Simulation summary

We ran DFT-r2SCAN on Cd3Ti5N4 (space group P63/mmc) and found that its unit cell volume (24 atoms) is 307.9 Å³ and its volume per atom is 12.83 Å³.
We ran PET-OMat-S (machine-learned potential) on CeFe₃B₂ (space group P6/mmm, no. 191) and found that its unit cell volume (6 atoms) is 66.23 Å³.